monoclinic ZrBrCl [P21/m] was studied in HSEsol, where its magnetic moment equals 0.00 μB/formula unit.

Within r2SCAN+rVV10, orthorhombic Cs2Li2HfTe4 [C222] is found to have a magnetic moment of 0.00 μB/formula unit.

tetragonal TaNbFe2 [P4/mmm] was studied in r2SCAN, where its magnetic moment equals 2.06 μB/formula unit.

monoclinic Li2MgTa2O7 [Cm] was studied in r2SCAN, where its magnetic moment equals 0.00 μB/formula unit.

Hf2NbMn8Al [P3m1] was studied in r2SCAN, where its magnetic moment equals 0.00 μB/formula unit.

rhombohedral CsLaO2 [R-3m] was studied in r2SCAN, where its magnetic moment equals 0.00 μB/formula unit.

tetragonal Nb4Ni5Sn5 [I-4] was studied in r2SCAN, where its magnetic moment equals 0.00 μB/formula unit.

orthorhombic LaCo2Al3 [Cmcm] was studied in PBE, where its magnetic moment equals 0.00 μB/formula unit.

monoclinic Mn2SeTe [Cm] was studied in MGGAC, where its magnetic moment equals 0.00 μB/formula unit.

Within r2SCAN, C14 Laves phase YRe2 is found to have a magnetic moment of 0.00 μB/formula unit.

tetragonal Zr2Co [I4/mcm] was studied in r2SCAN, where its magnetic moment equals 0.00 μB/formula unit.

triclinic TaZn7Ge8As12P4 [P1] was studied in r2SCAN (remark: the magnetic order is undecided), where its magnetic moment equals 1.09 μB/formula unit.

Within PBE, rhombohedral Nb13Mn8Al9 [R3m] is found to have a magnetic moment of 0.00 μB/formula unit.

Within r2SCAN-L, hexagonal Mo2Co3Ag [P-6m2] (remark: another spin order may be lower) is found to have a magnetic moment of 3.05 μB/formula unit.

monoclinic KBiO2 [C2/c] was studied in HSEsol, where its magnetic moment equals 0.00 μB/formula unit.

Within r2SCAN, orthorhombic Au2PbP2 [Cmcm] is found to have a magnetic moment of 0.00 μB/formula unit.